* Co3PdSe4S4 [C2/m]: r2SCAN+rVV10 average Pd-site bond length (6 nearest neighbors) 2.420 Å